r2SCAN gives PdAs$_3$ [Im$\bar{3}$] a Re ε$_r$ at 633 nm wavelength of 5.9 and a dielectric loss factor ε″ at 633 nm wavelength of 23. r2SCAN predicts that InAl$_2$Ge$_2$ [P$\bar{3}$m1] has a Re ε$_r$ at 633 nm wavelength of 17 and a dielectric loss factor ε″ at 633 nm wavelength of 40. r2SCAN predicts that RhPd$_2$In$_4$ [I4/mmm] has a Re ε$_r$ at 633 nm wavelength of 0.00 and a dielectric loss factor ε″ at 633 nm wavelength of 8.7. r2SCAN predicts that Ti2NbAlC [P4/mmm] has a Re ε$_r$ at 633 nm wavelength of 12 and a dielectric loss factor ε″ at 633 nm wavelength of 15. r2SCAN predicts that SrIr$_2$SiAs [I4mm] has a Re ε$_r$ at 633 nm wavelength of 5.2 and a dielectric loss factor ε″ at 633 nm wavelength of 17. r2SCAN predicts that PuCoBC [P4/nmm] has a Re ε$_r$ at 633 nm wavelength of 1.5 and a dielectric loss factor ε″ at 633 nm wavelength of 21. r2SCAN gives LaYPt$_4$Sn$_2$ [P$\bar{6}$m2] a Re ε$_r$ at 633 nm wavelength of -1.6 and a dielectric loss factor ε″ at 633 nm wavelength of 9.3. r2SCAN predicts that BaEu$_2$PtO$_5$ [P$\bar{4}$b2] has a Re ε$_r$ at 633 nm wavelength of 4.8 and a dielectric loss factor ε″ at 633 nm wavelength of 0.63.